{"formula": "tetragonal CuAlI4", "sg": "P-42c", "case": "H interstitial defect", "xc": "the study of a defect (r2SCAN, against HSE06's band edges)", "formation energy of the defect with the Fermi level at mid-gap, under growth conditions that favour it [eV]": 1.65}
{"formula": "double perovskite Ba2TmNbO6", "xc": "r²SCAN", "elastic constant C11 [GPa]": 309, "elastic constant C12 [GPa]": 78.6, "elastic constant C44 [GPa]": 81.1}
{"formula": "tetragonal zinc tin diphosphide (ZnSnP2)", "sg": "P-4m2", "xc": "HSE06 + spin-orbit coupling", "thermoelectric power of the undoped crystal at 600 K with density-of-states scattering [μV K⁻¹]": -944, "thermoelectric power of the undoped crystal at 900 K with density-of-states scattering [μV K⁻¹]": -648}
{"formula": "monoclinic Ag4Te2S", "sg": "C2/m", "xc": "r²SCAN", "electric field gradient V_zz at Te [×10²¹ V/m²]": 51.8, "EFG asymmetry (Te)": 0.05, "electric field gradient V_zz at S [×10²¹ V/m²]": -7.44, "EFG asymmetry (S)": 0.05, "S quadrupolar coupling magnitude [MHz]": 12.5, "max. NQR freq. (S) [MHz]": 6.25}
{"formula": "quadruple perovskite YCu3Fe4O12", "sg": "Im-3", "xc": "r2SCAN+U", "Y 4d electron count per atom (filled states)": 1.1, "mean energy of the filled yttrium 4d states measured from the valence band edge [eV]": -3.21, "Cu 3d electron count per atom (filled states)": 9.1, "mean energy of the filled copper 3d states measured from the valence band edge [eV]": -2.86, "Fe 3d electron count per atom (filled states)": 5.6, "mean energy of the filled iron 3d states measured from the valence band edge [eV]": -5.59}
{"formula": "diamond cubic elemental silicon", "sg": "Fd-3m", "case": "F interstitial defect adjacent to substitutional C", "xc": "HSE", "(1-/1+) level relative to the valence band maximum [eV]": 0.86, "(1-/1+) level's depth below the conduction band minimum [eV]": 0.28}
{"formula": "tetragonal ordered SrSe0.75S0.25", "sg": "P4/mmm", "case": "missing S atom", "xc": "DD-RSH-CAM", "remark": "further charges may be stable", "(1+/2+) level relative to the valence band maximum [eV]": 1.98, "(1+/2+) level's depth below the conduction band minimum [eV]": 1.81, "(0/1+) level relative to the valence band maximum [eV]": 3.11, "donor ionization energy (0/1+) [eV]": 0.68}
{"formula": "cubic Ba2NiNbO6", "sg": "Fm-3m", "xc": "HSE", "highest Ni on-site moment magnitude within atom-centered spheres [Bohr magnetons]": 1.35}